Calculated properties

When Nb1 S4 Tc1 (space group Pmma) is calculated with HSE06+D3, the net magnetic moment μ is 0.00 Bohr magnetons per atom.
We ran HSE06 on Be1 N4 Si2 Zn1 (space group P2_1) and found that its net magnetic moment μ is 0.00 Bohr magnetons per atom.
We ran r2SCAN on C3 Ga2 Ti5 (space group R-3m) and found that its net magnetic moment μ is 0.00 Bohr magnetons per atom.
We ran r2SCAN+rVV10 on I12 Np1 Se2 (space group R-3m) and found that its net magnetic moment μ is 0.20 Bohr magnetons per atom.
We ran TPSSh on Co3 H8 O12 P2 (space group P2_1/c) and found that its net magnetic moment μ is 0.36 Bohr magnetons per atom.
We ran r2SCAN+rVV10 on Cr1 S6 Ta2 (space group C2/m) and found that its net magnetic moment μ is 0.28 Bohr magnetons per atom.
We ran HSE06 on O2 W1 (space group I4/m) and found that its net magnetic moment μ is 0.00 Bohr magnetons per atom.
We ran r2SCAN+U+rVV10 on Fe3 O7 Ta1 (space group R-3m) (remark: the magnetic order is undecided) and found that its net magnetic moment μ is 0.45 Bohr magnetons per atom.
We ran r2SCAN on LaPu4S5 (space group C2/m) and found that its net magnetic moment μ is 0.00 Bohr magnetons per atom.
When Bi1 Cs2 Hg1 I6 (space group Fm-3m) is calculated with r2SCAN+rVV10, the net magnetic moment μ is 0.00 Bohr magnetons per atom.
When Cr1 Cu1 Ga2 Pt4 (space group P4/mmm) is calculated with r2SCAN, the net magnetic moment μ is 0.00 Bohr magnetons per atom.
We ran PBEsol on Mn3Sn (space group P63/mmc) (+2.4% shear strain between [0001] and [1-100]) and found that its net magnetic moment μ is 1.25 Bohr magnetons per atom.
When Cl8 Li2 Pb1 Pu1 (space group P-1) is calculated with r2SCAN+rVV10, the net magnetic moment μ is 0.33 Bohr magnetons per atom.
When F6 Li1 Na1 Np1 (space group P-31c) is calculated with r2SCAN, the net magnetic moment μ is 0.00 Bohr magnetons per atom.
We ran PBEsol on Ca4FeNi2C5 (space group C2/m) (-3% biaxial strain in the (001) plane) (remark: not the ground state) and found that its net magnetic moment μ is 0.11 Bohr magnetons per atom.
When Eu3 Mg1 O9 Ta2 (space group P-3m1) is calculated with r2SCAN, the net magnetic moment μ is 1.40 Bohr magnetons per atom.
When NbCo3NiAg (space group R3m) (at 2 GPa) is calculated with HSE06, the net magnetic moment μ is 0.88 Bohr magnetons per atom.
When Ca5 Ir3 O12 (space group P-62m) is calculated with r2SCAN, the net magnetic moment μ is 0.08 Bohr magnetons per atom.
When Mn1 Pd4 Sc3 (space group P4/mmm) is calculated with r2SCAN, the net magnetic moment μ is 0.45 Bohr magnetons per atom.
When Fe2 Si1 (space group P-3m1) (-0.8% strain applied along the [0001] axis) is calculated with LDA, the net magnetic moment μ is 0.64 Bohr magnetons per atom.
We ran r2SCAN+rVV10 on As1 Cu1 Ge1 Se1 (space group Pca2_1) and found that its net magnetic moment μ is 0.00 Bohr magnetons per atom.
We ran r2SCAN on Zr2VSi2 (space group P4/mbm) and found that its net magnetic moment μ is 0.00 Bohr magnetons per atom.
We ran HSE06 on Fe1 Ge1 K2 Te4 (space group I-42m) (+1% strain applied along the [001] axis) and found that its net magnetic moment μ is 0.50 Bohr magnetons per atom.
When columbite-type NiNb2O6 is calculated with r2SCAN+U, the net magnetic moment μ is 0.22 Bohr magnetons per atom.
We ran r2SCAN on Co1 Pd1 Pt1 (space group Cmcm) and found that its net magnetic moment μ is 0.94 Bohr magnetons per atom.
When Na1 Pd1 Zn1 (space group Imma) is calculated with r2SCAN, the net magnetic moment μ is 0.00 Bohr magnetons per atom.
We ran r2SCAN+rVV10 on Bi2 Li2 Na1 Pu1 (space group P-3m1) and found that its net magnetic moment μ is 0.00 Bohr magnetons per atom.
When Co1 Pd1 Zn1 Zr1 (space group F-43m) is calculated with r2SCAN, the net magnetic moment μ is 0.00 Bohr magnetons per atom.
We ran r2SCAN on Fe3 N1 S2 (space group P1) and found that its net magnetic moment μ is 0.00 Bohr magnetons per atom.
We ran r2SCAN on NiRh2Ir (space group I4/mmm) and found that its net magnetic moment μ is 0.00 Bohr magnetons per atom.
When Al3 B1 C4 Si1 (space group R3m) is calculated with r2SCAN, the net magnetic moment μ is 0.00 Bohr magnetons per atom.
We ran r2SCAN on Mg1 O6 Os1 Rh1 (space group P4_2nm) and found that its net magnetic moment μ is 0.00 Bohr magnetons per atom.